Crystal; Space group; Method; MLIP-relaxed volume [A^3/atom]; Formation energy ΔEf with structures relaxed and evaluated by a machine-learned interatomic potential [eV per atom]; ΔE_MLIP vs. competing phases (all phases MLIP-relaxed) [meV per atom]
Ta2Y2N5; Cmcm, orthorhombic; the learned potential PET-MAD, at its own relaxed structure and not DFT's; 12.49; -1.602; 54